First-principles data

| formula | symmetry | functional | remark | result |
|---|---|---|---|---|
| FeNi | I41/amd | r2SCAN | - | net magnetic moment 3.7 μB per formula unit |
| MnRuRhGe | F-43m | LDA | other calculations of this phase find no net moment | total spin moment per formula unit 4.01 μB |
| Sr2SnIrO6 | C2/m | HSE06 | another spin order may be lower | total spin moment 1.0 μB/formula unit |
| Ba24AgN8F23 | Cm | r²SCANh | - | magnetic moment 0.00 μB per formula unit |
| Gd2Ag2In | P4/mbm | HSE06 | another spin order may be lower | net magnetic moment 15.19 μB/formula unit |
| RuAs4 | C2/m | r2SCAN | - | total spin moment 0.00 μB/formula unit |
| FrGdSe2 | R-3m | r²SCAN+rVV10 | - | net moment per formula unit 0.00 μB |
| MgNiSi | P6_3mc | r2SCAN | - | total spin moment per formula unit 0.00 μB |
| Fe2CuCo2NiGa2 | P-4m2 | PBEsol | another spin order may be lower | net moment m per formula unit 7.26 μ_B |
| SrFe2(SeO3)4 | P2/m | r²SCAN+U | - | total spin moment 0.00 μB/formula unit |
| ZrNbTe | P4/nmm | r²SCAN+D4 | - | total magnetic moment 0.00 μB per formula unit |
| wadsleyite (Mg2SiO4) | Imma | r2SCAN | - | net magnetic moment 0.00 μB per formula unit |
| PdBe2 | Pnma | r2SCAN | - | magnetic moment 0.00 μB/formula unit |
| monoclinic UFeGe | P2_1/m | r2SCAN | the magnetic order is undecided | total magnetic moment 0.00 μB/formula unit |
| ThCu4Zn | P63mc | r2SCAN | - | total magnetic moment 0.00 μB per formula unit |
| CoAgInSb | Pmn2_1 | PBEsol | another spin order may be lower | magnetic moment 0.51 μB per formula unit |
| VRuAs | Pnma | PBE | - | net moment m per formula unit 0.00 μ_B |
| K2NiO2 | I4/mmm | PBE+U | other calculations of this phase find no net moment | total magnetic moment 2.0 μB/formula unit |
| Ca3InTe4 | P4/nmm | r2SCAN | - | total spin moment 0.00 μB/formula unit |
| InGe7F32 | I-43m | optB86b-vdW | the magnetic order is undecided | total spin moment 1.00 μB/formula unit |
| GdCuO3 | R-3c | r²SCAN+U | - | total magnetic moment 0.00 μB/formula unit |
| beta-ferrous molybdate | - | r²SCAN+U | - | total spin moment 0.00 μB/formula unit |
| AuMnSb | P4/nmm | PBEsol | another spin order may be lower | magnetic moment per formula unit 3.41 μB |
| Co3Pt | Pmma | r2SCAN | - | net moment m per formula unit 6.27 μ_B |
| monoclinic boron trisulfide | - | r2SCAN | - | total spin moment 0.00 μB/formula unit |
| Na3SeS2 | P-62m | HSE06 | - | total spin moment 0.00 μB per formula unit |
| Mg3Si5As6 | R3 | r²SCANh | - | total magnetic moment 0.00 μB per formula unit |
| FeGa4Al | I4/mcm | r2SCAN | - | net magnetic moment 1.58 μB per formula unit |
| Zr5C3N2 | R-3m | PBEsol | - | net moment m per formula unit 0.00 μ_B |
| AlCo2 | Fd-3m | LDA | another spin order may be lower | net magnetic moment 1.85 μB per formula unit |
| Rb2SnAs2 | Ibam | r2SCAN | - | magnetic moment 0.00 μB per formula unit |
| CsAsF4 | P21 | PBE | - | net moment m per formula unit 0.00 μ_B |